Simulation summary

ErRu3Si2 (Imma, no. 74), compare: mixture
functional: RPBE against the same mixture
energy above the competing-phase mixture (RPBE): 82 meV per atom

Th2TcAl3 (P63/mmc), compare: mixture
functional: RPBE against the same mixture relaxed again
energy above the competing-phase mixture (RPBE): -26 meV per atom